Simulation summary

Sr2MnRh4Sn3 (P-4m2) was studied in r2SCAN, where its sizes of spin moments (with spin-orbit coupling, Mn) equals 4.02 μB.
HgFe2Br6Cl2 (P-3) was studied in r2SCAN+U+rVV10, where its sizes of spin moments (with spin-orbit coupling, Fe) equals 3.79 μB and its sizes of spin moments (with spin-orbit coupling, Cl) equals 0.20 μB.